Compound & Space group & Theory & Result \\
\hline
W2NiBe2Si (tungsten nickel beryllium silicide) & #63 & r²SCAN & volume of the conventional unit cell (Z = 4) 269.5 Å³; volume per atom 11.23 Å³ \\
La7Ni3 & P63mc & GGA-PBE & cell volume V 573.4 Å³; number of atoms in the cell 20 \\